When NiCe2Se4 (P21/m) is calculated with r²SCAN, the magnetic moment per atom is 0.2 μ_B/atom. When MnTlO3 (Pnma) is calculated with r²SCAN, the magnetic moment per atom is 0.8 μ_B/atom.